Calculated properties

Ca8Mg2NiPt(101) surface in Imm2
functional: learned potential, on a structure that it relaxed and DFT didn't
machine-learning force field (MLFF) adsorption energy ΔE_ads of H at a geometry relaxed only with the MLFF: -0.69 eV